{"formula": "TaRuCo2", "sg": "I4/mmm", "case": "+1.6% biaxial strain in the (001) plane", "xc": "r2SCAN", "electronic density of states near the Fermi level (within about 0.2 eV) [states/eV per atom]": 0.763, "⟨vF⟩ [10⁵ m/s]": 3.102, "energy relative to the unstrained structure [meV/atom]": 9.038, "⟨σ∥⟩ (tension positive) [GPa]": 7.082}
{"formula": "Mn2Fe5Pt3", "sg": "No. 10", "case": "on the lattice of Mn2Fe5Ni3", "xc": "optPBE-vdW", "remark": "doubtful", "electronic density of states near the Fermi level (within about 0.2 eV) [states/eV per atom]": 1.188, "spin polarization ratio near the Fermi energy [%]": -4.80, "maximum local spin moment [μB]": 2.334}
{"formula": "IrRhZnGa", "sg": "No. 216", "xc": "MS2", "electronic density of states near the Fermi level (within about 0.2 eV) [states/eV per atom]": 0.242, "⟨vF⟩ [10⁵ m/s]": 9.273}
{"formula": "Ti2Co2Cu", "sg": "Immm", "case": "on the lattice of Ti2Co2Al", "xc": "LDA", "electronic density of states near the Fermi level (within about 0.2 eV) [states/eV per atom]": 1.106}
{"formula": "As2Te5", "sg": "No. 12", "case": "+2% biaxial strain in the (100) plane", "xc": "HSE06+D3(BJ)", "electronic density of states near the Fermi level (within about 0.2 eV) [states/eV per atom]": 0.062}
{"formula": "SnNBr", "sg": "No. 129", "xc": "r2SCAN", "remark": "doubtful", "electronic density of states near the Fermi level (within about 0.2 eV) [states/eV per atom]": 0.309}
{"formula": "Ta2Cr", "sg": "No. 139", "case": "-0.5% uniaxial strain along [110]", "xc": "PBEsol", "electronic density of states near the Fermi level (within about 0.2 eV) [states/eV per atom]": 1.135, "⟨vF⟩ [10⁵ m/s]": 3.916, "energy relative to the unstrained structure [meV/atom]": 0.036, "σ (uniaxial, tension positive) [GPa]": -0.368}
{"formula": "IrRuCu2Al4", "sg": "No. 35", "xc": "WC", "electronic density of states near the Fermi level (within about 0.2 eV) [states/eV per atom]": 0.335}
{"formula": "CdTlF6", "sg": "No. 148", "xc": "HSE12s", "electronic density of states near the Fermi level (within about 0.2 eV) [states/eV per atom]": 0.347}
{"formula": "V3Pd2Pt", "sg": "No. 123", "case": "+1.6% uniaxial strain along [110]", "xc": "PBEsol", "electronic density of states near the Fermi level (within about 0.2 eV) [states/eV per atom]": 0.866, "energy relative to the unstrained structure [meV/atom]": 2.045, "σ (uniaxial, tension positive) [GPa]": 2.934}
{"formula": "Pd5CuCd4", "sg": "No. 123", "xc": "SG4", "remark": "doubtful", "electronic density of states near the Fermi level (within about 0.2 eV) [states/eV per atom]": 0.283}
{"formula": "CuZnO2", "sg": "No. 156", "xc": "vdW-DF-cx", "electronic density of states near the Fermi level (within about 0.2 eV) [states/eV per atom]": 0.698, "⟨vF⟩ [10⁵ m/s]": 2.127}
{"formula": "Pt3PdNi4", "sg": "P4mm", "case": "(110) surface, 9.5 Å film", "xc": "optB88-vdW", "electronic density of states near the Fermi level (within about 0.2 eV) [states/eV per atom]": 1.581, "spin polarization ratio near the Fermi energy [%]": -56.08, "maximum local spin moment [μB]": 0.806}
{"formula": "V3Mo2Cr4", "sg": "P-3m1", "case": "+3% shear strain between [1-100] and [11-20]", "xc": "LDA", "electronic density of states near the Fermi level (within about 0.2 eV) [states/eV per atom]": 0.583}
{"formula": "NbCo4Mo", "sg": "No. 12", "xc": "PBEsol", "electronic density of states near the Fermi level (within about 0.2 eV) [states/eV per atom]": 1.318, "spin polarization ratio near the Fermi energy [%]": -36.24, "shear modulus (VRH average) [GPa]": 94.97, "aggregate Young's modulus Y (VRH) [GPa]": 251.8, "maximum local spin moment [μB]": 0.735, "VRH Poisson's ratio": 0.326}
{"formula": "Ta3Cr", "sg": "No. 123", "xc": "HISS+SOC", "electronic density of states near the Fermi level (within about 0.2 eV) [states/eV per atom]": 0.818, "⟨vF⟩ [10⁵ m/s]": 5.272}